1. triclinic Co4MgO28P8 in P1: r2SCAN+U total magnetic moment 2.00 μB per formula unit
2. orthorhombic Ni2O5Y2 in Pbam: r2SCAN magnetic moment 0.00 μB/formula unit
3. monoclinic I4O3W2 in C2/m: r2SCAN+rVV10 (remark: the magnetic order is undecided) magnetic moment 0.40 μB per formula unit
4. tetragonal B2CCeFe2 in I4/mmm: r2SCAN net moment 0.00 μB/formula unit
5. trigonal CoF4O2V in P31: PBE+U (remark: another spin order may be lower) total magnetic moment per formula unit 1.34 μB
6. monoclinic rubidium niobate (RbNbO3) in Cm: r2SCAN total magnetic moment 0.00 μB per formula unit
7. barite-type perchlorate of potash: r2SCAN total spin moment 0.00 μB per formula unit
8. FeAlO4 in P21/c: HSE06 (remark: not the ground state) net magnetisation 3.0 μB per formula unit
9. Fe3Pd2 in I4/mmm: PBEsol (remark: doubtful) net magnetic moment 9.09 μB per formula unit
10. hexagonal Ag2BiS6V3 in P-62m: r2SCAN total spin moment per formula unit 0.00 μB
11. trigonal AgI6KPd in P-31c: r2SCAN+rVV10 net magnetic moment 0.00 μB/formula unit
12. cubic perovskite KMnF3 in Pm-3m: r2SCAN+D4 (remark: in its own antiferromagnetic order) net moment 0.00 μB/formula unit